## FeRhAl2 (P4/mmm)
r2SCAN meta-GGA results
unit cell volume (Z = 1): 51.60 Å³

## VWN2 (P-3m1)
PET-MAD-S 1.6 (machine-learned potential) results
unit cell volume: 37.56 Å³
number of atoms in the cell: 4

## NbGa3Li3O8 (R-3m)
MACE-MPA-0 (machine-learned potential) results
volume of the conventional unit cell (hexagonal axes, 45 atoms): 468.3 Å³

## W2Hf4SiGeO16 (P-4m2)
DFT (PBEsol) results
unit cell volume (24 atoms): 286.1 Å³

## GaS (C2/m)
rev-vdW-DF2 results
volume of the conventional unit cell (24 atoms): 528.5 Å³
volume per atom: 22.02 Å³

## NiIr4Si2 (R-3m)
DFT (PBEsol) results
unit cell volume (hexagonal axes, 21 atoms): 282.4 Å³
volume per atom: 13.45 Å³

## ThBiLa3SbHO3 (Pmm2)
r2SCAN meta-GGA results
unit-cell volume: 216.6 Å³
number of atoms in the cell: 10

## WHf3O8 (P-4m2)
r2SCAN+D3(BJ) results
unit-cell volume (Z = 1): 128.1 Å³